DFT results

a dielectric-dependent hybrid+SOC run on KTa0.75Nb0.25O3/La0.5Bi0.5ScO3 on La0.5Bi0.5ScO3(001) finished: band offset VBM(KTa0.75Nb0.25O3) − VBM(La0.5Bi0.5ScO3) = -0.696 eV, computed energy gap of KTa0.75Nb0.25O3 = 3.347 eV, computed energy gap of La0.5Bi0.5ScO3 = 3.841 eV
a dielectric-dependent hybrid+SOC run on β-Al0.25In0.5Ga1.25O3/β-Al0.75In0.25GaO3, strained to β-Al0.5In0.5GaO3 (−201) (remark: this method failed a lab check: barrier for holes) finished: band offset VBM(β-Al0.25In0.5Ga1.25O3) − VBM(β-Al0.75In0.25GaO3) = 0.242 eV
a dielectric-dependent hybrid+SOC run on β-Al0.25Ga1.75O3/β-Al0.5In0.5GaO3 on β-Ga2O3(001) (remark: this method failed a lab check: barrier for holes) finished: band offset VBM(β-Al0.25Ga1.75O3) − VBM(β-Al0.5In0.5GaO3) = -0.195 eV
a dielectric-dependent hybrid+SOC run on β-Al0.25In0.5Ga1.25O3/β-AlGaO3 on β-Ga2O3(010) (remark: this method failed a lab check: barrier for holes) finished: band offset VBM(β-Al0.25In0.5Ga1.25O3) − VBM(β-AlGaO3) = 0.136 eV
a dielectric-dependent hybrid+SOC run on LaAl0.25Y0.75O3/BaSnO3, strained to LaAl0.25Y0.75O3 (001) finished: band offset VBM(LaAl0.25Y0.75O3) − VBM(BaSnO3) = 0.434 eV, computed energy gap of LaAl0.25Y0.75O3 = 6.581 eV, computed energy gap of BaSnO3 = 3.034 eV
HSE06+SOC run on Hg0.1875Cd0.8125Se0.875Te0.125/AlGaSb (Al fraction 0.8125), strained to GaSb (110) finished: band offset VBM(Hg0.1875Cd0.8125Se0.875Te0.125) − VBM(Al0.8125Ga0.1875Sb) = -0.934 eV, computed energy gap of Hg0.1875Cd0.8125Se0.875Te0.125 = 0.912 eV, computed energy gap of Al0.8125Ga0.1875Sb = 1.359 eV
a dielectric-dependent hybrid+SOC run on Sr0.5Pb0.5TiO3/PbTiO3 on Sr0.5Pb0.5TiO3(001) finished: band offset VBM(Sr0.5Pb0.5TiO3) − VBM(PbTiO3) = -0.0280 eV, computed energy gap of Sr0.5Pb0.5TiO3 = 2.56 eV, computed energy gap of PbTiO3 = 2.44 eV
a dielectric-dependent hybrid+SOC run on PbSnO3/KTaO3, strained to KNb0.5Sb0.5O3 (001) finished: band offset VBM(PbSnO3) − VBM(KTaO3) = 0.626 eV, computed energy gap of PbSnO3 = 3.18 eV, computed energy gap of KTaO3 = 3.78 eV
a dielectric-dependent hybrid+SOC run on SrTiO3/CaSnO3, strained to SrTiO3 (001) finished: band offset VBM(SrTiO3) − VBM(CaSnO3) = 1.11 eV, computed energy gap of SrTiO3 = 3.45 eV, computed energy gap of CaSnO3 = 5.19 eV